{"compound": "KNaC2N2", "space_group": "C2/c", "method": "r2SCAN meta-GGA", "remark": "doubtful: the cell and its end members may not have kept one structure", "excess enthalpy over a mechanical mixture of Pmmn NaCN and Pmmn KCN [meV/atom]": -4.710}